KLiSi2O5 [P21] by r2SCAN meta-GGA => incompressibility 46 GPa
YMg5Pd2 [Immm] by r2SCAN meta-GGA => Y 4d partial density of states at the Fermi level per eV per Y atom 1.08, Pd 4d partial density of states at the Fermi level per eV per Pd atom 0.12
orthorhombic Y$_2$TiO$_5$ [Pnma], (110) slab by r2SCAN meta-GGA => specific surface energy 1.1 J m⁻²
TiPd$_4$Ni$_3$Ge$_4$ [P$\bar{4}$2m], (001) slab, 12.8 Å thick by HSE06 hybrid DFT (remark: doubtful) => electron work function 4.5 eV
Ca$_7$Mg$_2$N$_6$ [C2/m] by r²SCAN shifted to the HSE06 gap => theoretical excess of the optical onset over the energy gap 0.19 eV, E$_{onset}$ (direct absorption, α = 10/μm) 3.09 eV, optical absorption coefficient for vertical transitions at a wavelength of 589 nm 0.00 per μm, ideal PCE at 0.5 μm absorber thickness (direct transitions only) 15.4 %
Y8GeP3Se4 [R-3m] by r2SCAN meta-GGA => shortest Y–P bond length 2.80 Å, shortest Y–Ge bond length 2.82 Å, shortest Y–Se bond length 2.94 Å
Ba$_2$PdF$_6$ [Cmce] by r2SCAN meta-GGA => Ba phonon band center 105 cm-1, Pd phonon band center 185 cm-1, F phonon band center 253 cm-1
Mg$_2$CoCr$_3$S$_8$ [R$\bar{3}$m] by r2SCAN meta-GGA => incompressibility 91 GPa
La$_6$BiTe$_5$ [C2/m] by r²SCAN+rVV10 => theoretical energy gap including spin-orbit interaction 0.00 eV
AgI$_3$ [R$\bar{3}$m] by MS0 => theoretical lowest direct band-gap energy E$_{dir}$ 0.433 eV
RaTl2Po2 [R-3m] by r²SCAN+rVV10 => heat of formation -0.8 eV atom⁻¹
ScTi2PtN [I4/mcm] by DFT (PBEsol) => atomic volume 14 Å³ per atom